{"formula": "NbTi5C5", "sg": "C2/m, No. 12", "case": "(010) face, NbTi5C5-terminated, with NbTi5C5 beneath", "xc": "r2SCAN meta-GGA", "tensile surface stress τ averaged over in-plane directions [N/m]": 3.2}
{"formula": "β-cadmium orthotellurate", "case": "electrons in the conduction band", "xc": "r2SCAN + spin-orbit coupling", "Seebeck coefficient at 600 K and a carrier concentration of 1e+18 cm⁻³ [μV/K]": -404, "Seebeck coefficient at 600 K and a carrier concentration of 1e+19 cm⁻³ [μV/K]": -213, "Seebeck coefficient at 600 K and a carrier concentration of 1e+20 cm⁻³ [μV/K]": -71}
{"formula": "Ti2SnS2Se4", "sg": "C2, No. 5", "xc": "optB86b-vdW", "DOS near EF (about ±0.2 eV) [states/eV per atom]": 0.287}
{"formula": "AlMnRh2", "sg": "P4/mmm, No. 123", "xc": "r2SCAN meta-GGA", "ρλ along the worst axis [×10⁻¹⁶ Ω m²]": 14.9, "transport spin polarization [%]": 2}
{"formula": "MnMgB4", "sg": "Cmmm, No. 65", "xc": "r2SCAN + spin-orbit coupling", "Mn orbital moment for magnetization along the b axis [Bohr magnetons]": -0.006}
{"formula": "Sn23Co6Ho7", "sg": "P-3m1, No. 164", "xc": "r2SCAN meta-GGA", "ħω_p (intraband, unscreened) [eV]": 1.93, "smallest principal Drude plasma energy ħω_p [eV]": 1.72, "energy of the lowest plasmon mode [eV]": 14.49, "solar energy absorption of an opaque layer [%]": 40, "luminous transmittance of a 10 nm thick film [%]": 15, "hyperbolic spectral bandwidth Δ(ħω) [eV]": 0.00}
{"formula": "Zn3RuHf4", "sg": "P4/mmm, No. 123", "xc": "r2SCAN meta-GGA", "electronic density of states at the Fermi level N(EF) [per eV per atom]": 0.27}
{"formula": "Ga2Cr3NbC2", "sg": "P3m1, No. 156", "xc": "r2SCAN meta-GGA", "total magnetic moment per atom [μB per atom]": 0.19}